Calculated properties

We ran r2SCAN on orthorhombic YGeSi (space group Cmcm) and found that its unit cell volume is 250.8 Å³, its number of formula units Z is 4 and its volume per atom is 20.90 Å³.